Computed values

alpha-aluminium oxide, vacancy-H pair (V_O–Hᵢ) by HSE06 → E_bind (V_O[2+] + Hᵢ[+] -> (V_O–Hᵢ)[3+], positive = bound) -0.06 eV, E_bind (V_O[0] + Hᵢ[-] -> (V_O–Hᵢ)[-], positive = bound) 0.47 eV, E_bind (V_O[2-] + Hᵢ[-] -> (V_O–Hᵢ)[3-], positive = bound) 0.63 eV
α-quartz silicon(IV) oxide, F-F pair (F_O–F_O) by HSE06 (remark: the host may rearrange around F_O(0)) → E_bind (neutral defects, positive = bound) 3.58 eV
monoclinic hafnium dioxide, Ca-Si pair (Ca_Hf–Si_Hf) by HSE06 (remark: the host may rearrange around Ca_Hf–Si_Hf(0); the host may rearrange around Ca_Hf(0)) → E_bind (Ca_Hf[0] + Si_Hf[0] -> (Ca_Hf–Si_Hf)[0], positive = bound) 1.41 eV